compound, symmetry, case, method, remark, result
GaInCu2Se2Te2, "C2, #5", under biaxial strain of +3% in the (001) plane, PET-OMAD-S (machine-learned potential), without LO-TO splitting, highest zone-center phonon 197 cm-1
ScAgTe2O8, "Cmmm, #65", at T = 600 K, r2SCAN, -, lattice thermal conductivity within one 100 nm grain (a) 3.1 W/(m K); lattice thermal conductivity within one 100 nm grain (b) 1.6 W/(m K); lattice thermal conductivity within one 100 nm grain (c) 3.6 W/(m K)
tribarium tungstate, "P-1, #2", -, r2SCAN, -, electronic permittivity 4.06; ionic permittivity 18.5; refractive index 2.02; birefringence 0.061; reflectance below the gap 0.113; electronic polarisability 21.0 Å³ per formula unit
C9H9NO2, "P-1, #2", -, HSE06, -, calculated band gap 3.97 eV